Fe3Cd (P42/mcm) by DFT-r2SCAN => unit cell volume (Z = 4) 223.5 Å³
ilmenite-type MnGeO3 (No. 148) by DFT-r2SCAN => unit cell volume (hexagonal axes, 30 atoms) 313.5 Å³
monoclinic WOF4 (No. 15) by r2SCAN+rVV10 => unit cell volume 1361 Å³, number of atoms in the cell 96, volume per atom 14.17 Å³
cubic perovskite SnPbO3 by DFT-r2SCAN => unit cell volume 67.96 Å³, number of atoms in the cell 5